orthorhombic BaCa2MoN4 (Pbca, #61) by r²SCAN → 44 component of the elastic stiffness tensor in Voigt notation 42.9 GPa, 55 component of the elastic stiffness tensor in Voigt notation 34.7 GPa, 66 component of the elastic stiffness tensor in Voigt notation 25.6 GPa
1L-CH/1L-MoSi2N4 by HSE06 with r²SCAN's spin-orbit shift → computed band gap E_g of the bottom layer 2.40 eV, computed band gap E_g of the top layer 4.32 eV
tetragonal EuZnCl4 (I41/a, #88) by r²SCAN+rVV10 shifted to the HSE06 gap → real part of the refractive index at 589 nm with the electric field perpendicular to c 1.82, refractive index at 589 nm for light polarized along c 1.80
Cr3Ga (Fm-3m) by LDA → magnetic moment per atom 0.70 μB per atom
Y5Ir4Zn (P4/mmm) by r²SCAN → d ln M/d ln V 1.73, bulk modulus −V(∂P/∂V) 115 GPa
monoclinic La8RhIn2 (C2/m, #12) by r²SCAN → 11 component of the elastic stiffness tensor in Voigt notation 59.2 GPa, 12 component of the elastic stiffness tensor in Voigt notation 28.8 GPa, 13 component of the elastic stiffness tensor in Voigt notation 34.1 GPa, 22 component of the elastic stiffness tensor in Voigt notation 67.0 GPa, 23 component of the elastic stiffness tensor in Voigt notation 26.0 GPa, 33 component of the elastic stiffness tensor in Voigt notation 76.4 GPa
monoclinic Na2La(CO3)(PO4) (P21/m, #11) by r²SCAN → energy above hull (E_hull) 57 meV atom⁻¹, cohesive energy 5.61 eV/atom, mass density 3.25 g/cc
orthorhombic ScZn2Sn2 (Cmcm, #63) by r²SCAN → average Bader volume per Sc atom 12.5 Å³, average Bader volume per Zn atom 16.1 Å³, average Bader volume per Sn atom 26.8 Å³
Ca2BiVO6 (Cmc21) by r²SCAN (remark: signs depend on the cell's orientation) → piezoelectric strain tensor component d15 0.6 pC/N, piezoelectric strain tensor component d24 -2.9 pC/N, piezoelectric strain tensor component d31 0.2 pC/N, piezoelectric strain tensor component d32 6.7 pC/N, piezoelectric strain tensor component d33 -1.8 pC/N
Sc2Ru3Zn (R-3m) by r²SCAN → Curie point temperature 408 K, T_MFA 613 K, paramagnetic Curie–Weiss temperature 613 K, bandwidth of spin-wave excitations 917 meV
monoclinic FrKMnBr4 (P21/m, #11) by r²SCAN+U+rVV10 → magnitude of m_s(Mn) with SOC 4.37 Bohr magnetons
Sr2CrPuO6 (P-1) by HSE06 → computed band gap 2.52 eV